DFT results

With r2SCAN, we obtain for orthorhombic CaMn₃O₄ (#18) a density of 4.72 g/cm³ and a cohesive energy of 5.05 eV/atom.

With HSE06, we obtain for monoclinic Sc₂V₃O₈ (#5) a computed least direct gap of 1.70 eV.

With r2SCAN, we obtain for monoclinic Ca₃Zr₄As₃ (#11) a computed band gap of 0.00 eV.

Calculations on hexagonal CrTi₃C₂N₂ (#187) with PBEsol+DMFT yield a largest lasting moment of a d shell in the paramagnet of 1.576 μB, a largest instantaneous moment of a d shell of 2.344 μB and a mass enhancement of the quasiparticles of 2.788.

With HSE06, we obtain for LaNi2SnN (Cmcm) a computed band gap of 0.00 eV.

With r2SCAN+rVV10 shifted to the HSE06 gap, we obtain for rhombohedral CsIn₂AcBr₆ (#146) a refractive index at long wavelengths of 1.95, an electronic permittivity of 3.81, a refractive index at 589 nm of 2.04, a birefringence at long wavelengths of 0.022, a birefringence at 589 nm of 0.024 and a Abbe number of 15.

Calculations on a vacant O site in orthorhombic monocalcium gallate (#33) (4a site, fractional coordinates 0.09, 0.13, 0.52, growth limit where the defect forms most readily) with r2SCAN with HSE06 band edges (remark: further charges may be stable) yield a formation energy with Fermi level in mid gap of -0.04 eV.

Calculations on a Ge-on-Ti antisite defect in rhombohedral Y₄Ti₃GeO₁₄ (#166) (in the growth regime where the defect forms most readily) with r2SCAN with HSE06 band edges (remark: further charges may be stable; Its formation energy is below zero at every Fermi level, so either the crystal takes up this defect in bulk, or a competing phase that would limit it isn't listed) yield a formation energy with Fermi level at valence band top (charge 0) of -0.13 eV.

With PBEsol, we obtain for tetragonal U₂Cu₂In (#127) (remark: not the ground state; without LO-TO splitting) a highest zone-center phonon of 215 cm-1.

Calculations on tetragonal Ag₈Ga (#139) with PBEsol yield a shear modulus (Hill average) of 28.82 GPa, a Young's modulus (Hill average) of 79.85 GPa, an elastic constant C11 of 173.7 GPa, an elastic constant C12 of 71.96 GPa, an elastic constant C13 of 104.2 GPa and an elastic constant C33 of 138.1 GPa.

Calculations on C15 YNi₂(100) on scheelite-type CaZnF₄(001) with r2SCAN+rVV10 with HSE06 band edges (remark: this method failed a lab check: a barrier's change between two metals on one substrate) yield an electron barrier of 0.877 eV and a hole barrier of 6.95 eV.

With a search for hops corrected in HSE06 (with a learned potential, which alone relaxed some or all structures), we obtain for orthorhombic La₂NiO₄ (#64) (remark: here with no correction for the supercell's size) a migration barrier for O by vacancies along the easiest path, by HSE06 of 0.75 eV.

With r2SCAN, we obtain for monoclinic MgPt₂Zn₂ (#12) a mean Bader charge (Mg) of 1.63 e, a mean Bader charge (Pt) of -1.17 e and a mean Bader charge (Zn) of 0.36 e.

With r2SCAN, we obtain for NASICON-type Na₄Hf₂Ge₃O₁₂ a hole mass (in the ab plane) of 2.2 m_e and a hole mass (along c) of 7.8 m_e.

With r2SCAN+rVV10 with HSE06 band edges, we obtain for I substituting for Se in monoclinic RbBSe₃ (#14) (atomic position 4e: 0.04, 0.69, 0.86) a transition level above valence band (0/-1) of 1.37 eV and a transition level below conduction band (0/-1) of 1.13 eV.

With r2SCAN, we obtain for tetragonal Zr₈Rh (#139) an absorption of a small sphere in water (400 to 700 nm) of 17 μm²/μm³ and an absorption of a small sphere in water (700 to 1350 nm) of 4.0 μm²/μm³.